Simulation summary

## CaS(100)/FeP2(010) interface, coincidence cell 2
r2SCAN+rVV10 with HSE06 band edges results
valence band offset ΔEv (positive if lower in FeP2): -0.545 eV
conduction band offset ΔEc (positive if lower in FeP2): 1.24 eV

## ScF3(110)/monoclinic Ga2O3(100) interface
r2SCAN+rVV10 with HSE06 band edges results
valence band offset ΔEv (positive if lower in Ga2O3): -2.45 eV
conduction band offset ΔEc (positive if lower in Ga2O3): 2.18 eV